First-principles data

| formula | case | functional | remark | result |
|---|---|---|---|---|
| amorphous HfO2 | V on Hf's site | HSE06 | this method missed its lab check; a learned potential made the glass; often inside a band | standard deviation over sites of the vertical level above valence band (charge -1 to -2) 0.27 eV |
| amorphous O0.6667Zr0.1667Si0.1667 | point defect N(i) | HSE06 | this method missed its lab check; a learned potential made the glass | standard deviation over sites of the vertical level above valence band (charge -3 to -2) 0.35 eV |
| amorphous O0.625Al0.25Hf0.125 | point defect Si(O) | HSE06 | this method missed its lab check; a learned potential made the glass; often inside a band | standard deviation over sites of the vertical level above valence band (charge -1 to -2) 0.52 eV |
| amorphous O0.6Y0.4 | point defect H(O) | HSE06 | this method missed its lab check; a learned potential made the glass | standard deviation over sites of the vertical level above valence band (charge 0 to +1) 0.55 eV; standard deviation over sites of the vertical level above valence band (charge -1 to 0) 0.33 eV |